Calculated properties

Calculations on trigonal Cd2SrN2 (P-3m1) with N12 yield a cell volume V (Z = 1) of 81.76 Å³.